First-principles data

Formula, Space group, System, Theory, Formation energy before geometry optimization [eV], Change in net magnetic moment [μ_B]
Ba₂Ru₇O₁₈, P1̄, "neutral V_O, Wyckoff position 2i (0.32, 0.51, 0.49), O-rich limit", r²SCAN, 3.43, 0.0
Y3Mg7Ru, P63/mmc, "neutral Ru vacancy, Ru-rich", r²SCAN, 1.40, 0.0